{"compound": "MoO3", "space_group": "P6/mmm", "method": "DFT-r2SCAN", "closest Mo–O contact distance [Å]": 1.90}
{"compound": "CsAsSe2", "space_group": "Pbca", "method": "r2SCAN+rVV10", "closest As–Se contact distance [Å]": 2.32, "closest Cs–Se contact distance [Å]": 3.70}
{"compound": "Tl3BSeS2", "space_group": "P21/m", "method": "r2SCAN+rVV10", "closest B–S contact distance [Å]": 1.81, "closest B–Se contact distance [Å]": 1.99, "closest Tl–S contact distance [Å]": 2.98}
{"compound": "3R-niobium diselenide", "method": "r2SCAN+rVV10", "closest Nb–Se contact distance [Å]": 2.61}
{"compound": "ThFeBr6", "space_group": "C2/c", "method": "r2SCAN+U+rVV10", "closest Fe–Br contact distance [Å]": 2.64, "closest Th–Br contact distance [Å]": 2.83}
{"compound": "La2MgTiO6", "space_group": "R-3", "method": "DFT-r2SCAN", "closest Ti–O contact distance [Å]": 1.96, "closest Mg–O contact distance [Å]": 2.05, "closest La–O contact distance [Å]": 2.40}
{"compound": "vanadium pentafluoride", "space_group": "P212121", "method": "r2SCAN+rVV10", "closest V–F contact distance [Å]": 1.70}
{"compound": "Sn2CoLa", "space_group": "Cmcm", "method": "DFT-r2SCAN", "closest Co–Sn contact distance [Å]": 2.58, "closest La–Sn contact distance [Å]": 3.19, "closest La–Co contact distance [Å]": 3.39}
{"compound": "ordered Cs0.5Na2.5Sb", "space_group": "Immm", "method": "r2SCAN+rVV10", "closest Na–Sb contact distance [Å]": 2.99, "closest Cs–Na contact distance [Å]": 4.05}
{"compound": "UAcTlO6", "space_group": "P-31c", "method": "DFT-r2SCAN", "closest U–O contact distance [Å]": 2.10, "closest Tl–O contact distance [Å]": 2.27, "closest Ac–O contact distance [Å]": 2.54}
{"compound": "Ca3GeAs4", "space_group": "Pnma", "method": "r2SCAN+rVV10", "closest Ge–As contact distance [Å]": 2.36, "closest Ca–As contact distance [Å]": 2.88}
{"compound": "C6H4Cl2O2S", "space_group": "P21/c", "method": "r2SCAN+rVV10", "closest C–H contact distance [Å]": 1.09, "closest C–O contact distance [Å]": 1.35, "d_NN(C–C) [Å]": 1.37, "closest C–Cl contact distance [Å]": 1.70, "closest C–S contact distance [Å]": 1.72}
{"compound": "MnCaRbI5", "space_group": "C2/c", "method": "r2SCAN+U+rVV10", "closest Mn–I contact distance [Å]": 2.71, "closest Ca–I contact distance [Å]": 3.00, "closest Rb–I contact distance [Å]": 3.58}
{"compound": "CuPdZrSi2", "space_group": "I-4m2", "method": "DFT-r2SCAN", "d_NN(Si–Si) [Å]": 2.29, "closest Cu–Si contact distance [Å]": 2.39, "closest Pd–Si contact distance [Å]": 2.39, "closest Zr–Si contact distance [Å]": 2.93}
{"compound": "Al9Fe2La", "space_group": "P6/mmm", "method": "DFT-r2SCAN", "closest Fe–Al contact distance [Å]": 2.27, "closest La–Al contact distance [Å]": 3.50}
{"compound": "V2NbSe4", "space_group": "C2/m", "method": "DFT-r2SCAN", "closest V–Se contact distance [Å]": 2.52, "closest Nb–Se contact distance [Å]": 2.61}
{"compound": "Ag2CeTl2Se4", "space_group": "C2/m", "method": "r2SCAN+rVV10", "closest Ag–Se contact distance [Å]": 2.62, "closest Ce–Se contact distance [Å]": 2.88, "closest Tl–Se contact distance [Å]": 3.27}
{"compound": "Sr4Al5Ge6", "space_group": "Cmc21", "method": "DFT-r2SCAN", "closest Al–Ge contact distance [Å]": 2.51, "d_NN(Ge–Ge) [Å]": 2.59, "closest Sr–Ge contact distance [Å]": 3.11}
{"compound": "LaYO2Te", "space_group": "I4mm", "method": "DFT-r2SCAN", "closest Y–O contact distance [Å]": 2.26, "closest La–O contact distance [Å]": 2.37, "closest Y–Te contact distance [Å]": 3.51}
{"compound": "C11H13ClF3N3O4S3", "space_group": "Cc", "method": "r2SCAN+rVV10", "closest C–Cl contact distance [Å]": 1.73, "closest C–S contact distance [Å]": 1.75}
{"compound": "C2H5N11O2", "space_group": "P-1", "method": "r2SCAN+rVV10", "closest H–N contact distance [Å]": 1.03, "closest O–N contact distance [Å]": 1.22, "d_NN(N–N) [Å]": 1.30, "closest C–N contact distance [Å]": 1.32}
{"compound": "ZrPbK2S4", "space_group": "P2/m", "method": "r2SCAN+rVV10", "closest Zr–S contact distance [Å]": 2.56, "closest Pb–S contact distance [Å]": 2.89, "closest K–S contact distance [Å]": 3.05}
{"compound": "PaRb12O7", "space_group": "R-3", "method": "r2SCAN+rVV10", "closest Pa–O contact distance [Å]": 2.22, "closest Rb–O contact distance [Å]": 2.66}
{"compound": "VRb4Te4", "space_group": "P42/nmc", "method": "r2SCAN+rVV10", "closest V–Te contact distance [Å]": 2.57, "closest Rb–Te contact distance [Å]": 3.69}